Computed values

Crystal; Symmetry; Functional; Shear modulus [GPa]; Young's modulus [GPa]; Poisson ratio; Density [g/cm³]; Hydrostatic bulk modulus [GPa]; Universal anisotropy index
Zr₂CuAl₄; Cmcm; r2SCAN meta-GGA; 68.1; 172; 0.26; 4.91; 120; 0.86